First-principles data

Compound & Space group & Case & Method & Remark & Result \\
\hline
In5AsSb4 & R3m & +1.5% biaxial strain in the (0001) plane & PET-MAD-S 1.6 (machine-learned potential) & - & energy relative to the unstrained structure 4.212 meV atom⁻¹; avg. in-plane stress (+ = tension) 1.334 GPa \\
Cr4Fe2AlGa & Pmmn & -2% biaxial strain in the (010) plane & r²SCAN & doubtful & energy relative to the unstrained structure 14.82 meV atom⁻¹ \\
orthorhombic InGa$_{2}$P$_{3}$ & Cmc2$_{1}$ & -2.4% biaxial strain parallel to (100) & GFN1-xTB (tight binding) & - & energy relative to the unstrained structure 12.04 meV atom⁻¹; avg. in-plane stress (+ = tension) -3.444 GPa \\
tetragonal magnesium germanium nitride & I-42d & -3.6% biaxial strain parallel to (110) & WC & - & energy relative to the unstrained structure 26.08 meV atom⁻¹; avg. in-plane stress (+ = tension) -9.447 GPa \\
wurtzite zinc(II) selenide & - & +5.4% [11-20]/[1-100] shear strain & WC & - & energy relative to the unstrained structure 4.541 meV atom⁻¹; σ$_{shear}$ 1.196 GPa \\
monoclinic PNO & Cc & +3% biaxial strain parallel to (001) & vdW-DF3-opt2 & - & energy relative to the unstrained structure 4.816 meV atom⁻¹; avg. in-plane stress (+ = tension) 2.166 GPa \\
Mg2Si & Fm-3m & +1.5% biaxial strain in the (110) plane & r²SCAN & - & energy relative to the unstrained structure 4.045 meV atom⁻¹; avg. in-plane stress (+ = tension) 1.980 GPa \\
rhombohedral ordered Mg$_{0.5}$Zn$_{0.5}$S & R3m & -3% biaxial strain parallel to (0001) & TM & - & energy relative to the unstrained structure 16.49 meV atom⁻¹; avg. in-plane stress (+ = tension) -4.141 GPa \\
tetragonal LiLa$_{2}$AuO$_{2}$Te$_{2}$ & P-4m2 & +1.5% biaxial strain parallel to (001) & r²SCAN+D3(BJ) & - & energy relative to the unstrained structure 3.589 meV atom⁻¹; avg. in-plane stress (+ = tension) 1.765 GPa \\